{"compound": "C8H6BrNS2", "space_group": "P21", "method": "r²SCAN+rVV10", "bulk over shear modulus": 2.62, "longitudinal sound speed [km/s]": 3.11, "transverse sound speed [km/s]": 1.57, "mean sound speed [km/s]": 1.76, "Debye temperature [K]": 228, "minimum lattice thermal conductivity [W/(m K)]": 0.66}
{"compound": "cubic aluminum nitride", "space_group": "F-43m", "system": "temperature: 300", "method": "Boltzmann equation in r²SCAN", "mean lattice thermal conductivity in r2SCAN at 300 K [W/(m K)]": 312.6, "lattice thermal conductivity in its worst direction at 300 K by the Boltzmann equation in r2SCAN [W/(m K)]": 312.63, "ratio of the best direction's lattice thermal conductivity to the worst's at 300 K by the Boltzmann equation in r2SCAN": 1.00, "mean width of the phonons, as a share of their frequency, at 300 K by the Boltzmann equation in r2SCAN [%]": 0.18, "share of the lattice thermal conductivity that is tunnelling between modes at 300 K by the Boltzmann equation in r2SCAN [%]": 0.56, "measured": "AlN (P63mc): thermal conductivity 285 W/(m K) (300 K)"}
{"compound": "Hf0.5Re0.5", "space_group": "P63/mmc", "system": "chemically disordered alloy", "method": "r2SCAN", "remark": "The cell didn't keep the structure that is given, since the atoms of one kind of site moved 0.43 Å together, its atoms lie 0.41 Å (rms) from their sites and it was strained by 11%, so its values are those of a distorted form", "mean lengths of the given structures bonds (Re–Re) [Å]": 2.93, "mean lengths of the given structures bonds (Re–Hf) [Å]": 2.97, "mean lengths of the given structures bonds (Hf–Hf) [Å]": 3.06}
{"compound": "Ba3MgTc2O9", "space_group": "P-3m1", "method": "r2SCAN", "energy above hull [meV/atom]": 0.0, "cohesive energy [eV/atom]": 5.61, "density [g/cm³]": 6.55}